Computed values

Y(CN₂)F (No. 11) by r²SCAN => distance to the convex hull 12 meV atom⁻¹, cohesive energy 6.31 eV per atom, ρ 4.04 g/cm^3
C₉H₄CoN₂O₄ (No. 14) by r2SCAN+rVV10 => distance to the convex hull 174 meV atom⁻¹, cohesive energy 5.65 eV per atom, ρ 2.27 g/cm^3
Na₃LaSm₂Se₆ (No. 12) by r2SCAN+rVV10 (remark: 4f levels left out) => distance to the convex hull 2 meV atom⁻¹, ρ 5.08 g/cm^3
Ti₂Ni₂GaBi (No. 122) by r²SCAN => distance to the convex hull 0.0 meV atom⁻¹, cohesive energy 4.43 eV per atom, ρ 8.15 g/cm^3, formation energy with SOC -0.443 eV per atom
K₂Cr₄O₁₃ (No. 7) by r²SCAN => distance to the convex hull 22 meV atom⁻¹, cohesive energy 4.64 eV per atom, ρ 2.72 g/cm^3; vs measured: density = 2.66 g/cm³ (X-ray density, X-ray diffraction)
CsSnPS₄ (No. 62) by r2SCAN+rVV10 => distance to the convex hull 16 meV atom⁻¹, cohesive energy 3.64 eV per atom, ρ 3.61 g/cm^3, formation energy with SOC -0.770 eV per atom; vs measured: CsSnPS4 (monoclinic): density = 3.5617 g/cm³ (100 K, calculated from X-ray cell)
SrAu2SnSe4 (I222) by r2SCAN+rVV10 => distance to the convex hull 54 meV atom⁻¹, cohesive energy 3.72 eV per atom, ρ 6.87 g/cm^3, formation energy with SOC -0.724 eV per atom
PtICl₃ (No. 12) by r2SCAN+rVV10 => distance to the convex hull 0.0 meV atom⁻¹, cohesive energy 2.85 eV per atom, ρ 5.70 g/cm^3, formation energy with SOC -0.556 eV per atom
RbBiCu2F8 (I422) by r2SCAN+U => distance to the convex hull 33 meV atom⁻¹, ρ 5.31 g/cm^3, formation energy with SOC -2.264 eV per atom
Zr₂Ni₂InBi (No. 122) by r²SCAN => distance to the convex hull 0.0 meV atom⁻¹, cohesive energy 4.79 eV per atom, ρ 8.79 g/cm^3, formation energy with SOC -0.541 eV per atom
TlI₃ (No. 166) by r2SCAN+rVV10 => distance to the convex hull 112 meV atom⁻¹, cohesive energy 1.95 eV per atom, ρ 5.09 g/cm^3, formation energy with SOC -0.231 eV per atom
KAgThS₃ (No. 63) by r2SCAN+rVV10 => distance to the convex hull 0.0 meV atom⁻¹, cohesive energy 4.90 eV per atom, ρ 5.14 g/cm^3, formation energy with SOC -1.617 eV per atom
Li₂CuInF₈ (No. 65) by r²SCAN => distance to the convex hull 30 meV atom⁻¹, cohesive energy 3.91 eV per atom, ρ 4.27 g/cm^3
CuCdCl₄·4H₂O (No. 2) by r2SCAN+U+rVV10 => distance to the convex hull 0.0 meV atom⁻¹, ρ 2.94 g/cm^3
CoPO₄ (No. 20) by r2SCAN+U => distance to the convex hull 67 meV atom⁻¹, ρ 2.96 g/cm^3
BaCuAsS4 (I-4) by r2SCAN+rVV10 => distance to the convex hull 115 meV atom⁻¹, cohesive energy 3.93 eV per atom, ρ 3.64 g/cm^3